Formula; Space group; System; Theory; Remark; Result
AsS₂; C2, no. 5; conduction-band electrons; r2SCAN + SOC; -; highest power factor over relaxation time (with a coefficient of at least 100 microvolt per K, 300 K) 8.4 ×10¹⁰ W/(m K² s)
MoTe4Br; P-1; holes; HSE06 + SOC; -; "highest power factor over relaxation time (300 K) 11 ×10¹⁰ W/(m K² s); highest power factor over relaxation time (600 K) 19 ×10¹⁰ W/(m K² s); highest power factor over relaxation time (900 K) 23 ×10¹⁰ W/(m K² s)"
BeCdTe₂; Cm, no. 8; conduction-band electrons; HSE06 + SOC; -; highest power factor over relaxation time (with a coefficient of at least 100 microvolt per K, 300 K) 17 ×10¹⁰ W/(m K² s)
beta-Al2TiO5; Cmcm; electrons; HSE06 + SOC; -; highest power factor over relaxation time (with a coefficient of at least 100 microvolt per K, 300 K) 6.7 ×10¹⁰ W/(m K² s)
Er₂O₂CN₂; P3̄m1, no. 164; hole transport; HSE06; -; "highest power factor over relaxation time (300 K) 19 ×10¹⁰ W/(m K² s); highest power factor over relaxation time (600 K) 37 ×10¹⁰ W/(m K² s); highest power factor over relaxation time (900 K) 52 ×10¹⁰ W/(m K² s)"
BeGeAs₂; I4̄2d, no. 122; hole transport; r2SCAN + SOC; The undoped crystal's own electrons and holes change the coefficient by 10 μV/K or more up to 10¹⁸ per cm³ at 900 K, and the second set's often at heavier doping and lower temperature too. Those values hang on the gap, and on giving electrons and holes the same relaxation time. r2SCAN usually makes a gap too narrow. HSE06 gives these bands a gap of 1.19 eV; "highest power factor over relaxation time (300 K) 7.8 ×10¹⁰ W/(m K² s); highest power factor over relaxation time (600 K) 28 ×10¹⁰ W/(m K² s); highest power factor over relaxation time (900 K) 57 ×10¹⁰ W/(m K² s)"
MoO₃; Pc, no. 7; conduction-band electrons; HSE06 + SOC; -; "highest power factor over relaxation time (300 K) 17 ×10¹⁰ W/(m K² s); highest power factor over relaxation time (600 K) 37 ×10¹⁰ W/(m K² s); highest power factor over relaxation time (900 K) 51 ×10¹⁰ W/(m K² s)"
alpha-VNaO₃; C2/c, no. 15; conduction-band electrons; r2SCAN + SOC; The electrons are so heavy that they may hop rather than move in bands, which the calculation assumes; "highest power factor over relaxation time (300 K) 14 ×10¹⁰ W/(m K² s); highest power factor over relaxation time (600 K) 16 ×10¹⁰ W/(m K² s); highest power factor over relaxation time (900 K) 17 ×10¹⁰ W/(m K² s)"
Bi₂Ca₄Te; I4̄2d, no. 122; hole transport; HSE06 + SOC; -; highest power factor over relaxation time (with a coefficient of at least 100 microvolt per K, 300 K) 2.7 ×10¹⁰ W/(m K² s)
CdN₄H₁₀S₂O₈; P1̄, no. 2; conduction-band electrons; r2SCAN + SOC; -; "highest power factor over relaxation time (300 K) 4.1 ×10¹⁰ W/(m K² s); highest power factor over relaxation time (600 K) 11 ×10¹⁰ W/(m K² s); highest power factor over relaxation time (900 K) 19 ×10¹⁰ W/(m K² s)"
HfBa₂Se₂S₂; I4/mmm, no. 139; conduction-band electrons; HSE06 + SOC; -; "highest power factor over relaxation time (300 K) 7.1 ×10¹⁰ W/(m K² s); highest power factor over relaxation time (600 K) 14 ×10¹⁰ W/(m K² s); highest power factor over relaxation time (900 K) 20 ×10¹⁰ W/(m K² s)"
W₂ZrO₈; P3̄m1, no. 164; conduction-band electrons; r2SCAN + SOC; -; highest power factor over relaxation time (with a coefficient of at least 100 microvolt per K, 300 K) 8.4 ×10¹⁰ W/(m K² s)
Zn₂Sr₂As₃; C2/m, no. 12; conduction-band electrons; HSE06 + SOC; -; "highest power factor over relaxation time (300 K) 6.5 ×10¹⁰ W/(m K² s); highest power factor over relaxation time (600 K) 15 ×10¹⁰ W/(m K² s); highest power factor over relaxation time (900 K) 20 ×10¹⁰ W/(m K² s)"
SnAu₂BaS₄; I222, no. 23; conduction-band electrons; r2SCAN + SOC; The undoped crystal's own electrons and holes change the coefficient by 10 μV/K or more up to 10¹⁸ per cm³ at 900 K, and the second set's often at heavier doping and lower temperature too. Those values hang on the gap, and on giving electrons and holes the same relaxation time. r2SCAN usually makes a gap too narrow. HSE06 gives these bands a gap of 1.46 eV; "highest power factor over relaxation time (300 K) 4.1 ×10¹⁰ W/(m K² s); highest power factor over relaxation time (600 K) 7.8 ×10¹⁰ W/(m K² s); highest power factor over relaxation time (900 K) 12 ×10¹⁰ W/(m K² s)"
TaRuAs; F-43m; electrons; r2SCAN + SOC; The undoped crystal's own electrons and holes change the coefficient by 10 μV/K or more up to 10¹⁸ per cm³ at 900 K, and the second set's often at heavier doping and lower temperature too. Those values hang on the gap, and on giving electrons and holes the same relaxation time. r2SCAN usually makes a gap too narrow. HSE06 gives these bands a gap of 1.32 eV; "highest power factor over relaxation time (300 K) 17 ×10¹⁰ W/(m K² s); highest power factor over relaxation time (600 K) 54 ×10¹⁰ W/(m K² s); highest power factor over relaxation time (900 K) 97 ×10¹⁰ W/(m K² s)"
Sn₆SiO₈; P6₃mc, no. 186; conduction-band electrons; HSE06 + SOC; -; "highest power factor over relaxation time (300 K) 11 ×10¹⁰ W/(m K² s); highest power factor over relaxation time (600 K) 28 ×10¹⁰ W/(m K² s); highest power factor over relaxation time (900 K) 39 ×10¹⁰ W/(m K² s)"
TmTlS₂; R3̄m, no. 166; conduction-band electrons; r2SCAN + SOC; -; "highest power factor over relaxation time (300 K) 14 ×10¹⁰ W/(m K² s); highest power factor over relaxation time (600 K) 37 ×10¹⁰ W/(m K² s); highest power factor over relaxation time (900 K) 62 ×10¹⁰ W/(m K² s)"
Lu2O2S; P-3m1; electrons; HSE06 + SOC; -; "highest power factor over relaxation time (300 K) 7.9 ×10¹⁰ W/(m K² s); highest power factor over relaxation time (600 K) 25 ×10¹⁰ W/(m K² s); highest power factor over relaxation time (900 K) 48 ×10¹⁰ W/(m K² s)"
AuCsF₆; R3̄, no. 148; hole transport; r2SCAN + SOC; The holes are so heavy that they may hop rather than move in bands, which the calculation assumes; "highest power factor over relaxation time (300 K) 3.9 ×10¹⁰ W/(m K² s); highest power factor over relaxation time (600 K) 3.1 ×10¹⁰ W/(m K² s); highest power factor over relaxation time (900 K) 2.5 ×10¹⁰ W/(m K² s)"
rhombohedral pyrochlore Zn₂La₃Sb₃O₁₄; -; conduction-band electrons; HSE06 + SOC; -; "highest power factor over relaxation time (300 K) 2.5 ×10¹⁰ W/(m K² s); highest power factor over relaxation time (600 K) 6.9 ×10¹⁰ W/(m K² s); highest power factor over relaxation time (900 K) 12 ×10¹⁰ W/(m K² s)"
SnF₃; Fm3̄m, no. 225; conduction-band electrons; HSE06 + SOC; -; "highest power factor over relaxation time (300 K) 12 ×10¹⁰ W/(m K² s); highest power factor over relaxation time (600 K) 32 ×10¹⁰ W/(m K² s); highest power factor over relaxation time (900 K) 54 ×10¹⁰ W/(m K² s)"
AuKS; Cmcm, no. 63; conduction-band electrons; HSE06 + SOC; -; "highest power factor over relaxation time (with a coefficient of at least 100 microvolt per K, 600 K) 11 ×10¹⁰ W/(m K² s); highest power factor over relaxation time (with a coefficient of at least 100 microvolt per K, 900 K) 24 ×10¹⁰ W/(m K² s)"
BaScF5; C2/c; holes; r2SCAN + SOC; The holes are so heavy that they may hop rather than move in bands, which the calculation assumes; "highest power factor over relaxation time (300 K) 7.2 ×10¹⁰ W/(m K² s); highest power factor over relaxation time (600 K) 7.9 ×10¹⁰ W/(m K² s); highest power factor over relaxation time (900 K) 8.6 ×10¹⁰ W/(m K² s)"
AgSn2As3; Cc; electrons; HSE06 + SOC; -; "highest power factor over relaxation time (300 K) 6.0 ×10¹⁰ W/(m K² s); highest power factor over relaxation time (600 K) 21 ×10¹⁰ W/(m K² s); highest power factor over relaxation time (900 K) 42 ×10¹⁰ W/(m K² s)"